r2SCAN meta-GGA run on TaNi6In [P4/mmm] finished: bulk modulus = 204 GPa
PET-OMat-S (machine-learned potential) run on AgNi2Sn2 [No. 156] finished: lowest optical phonon at the zone centre (negative if imaginary) = 86.16 cm⁻¹
r2SCAN+rVV10 run on AgSn2Te2Tl [No. 156] finished: energy of formation = -0.10 eV/atom
r2SCAN meta-GGA run on Rh2HfSn [Fm-3m] finished: nearest neighbours (Rh–Hf) = 2.79 Å, nearest neighbours (Rh–Sn) = 2.79 Å